* Ca2SnSbN in P4/mmm: r2SCAN V/N 22.4 Å³/atom
* Ni3AlBa2Ge4 in C222, No. 21: PET-OMat-S (machine-learned potential) V/N 20.9 Å³/atom
* Hf4GeC3 in P6_3/mmc, No. 194: r2SCAN V/N 14.2 Å³/atom
* GaNi2Mg in Fm-3m, No. 225: HSE06 V/N 12.6 Å³/atom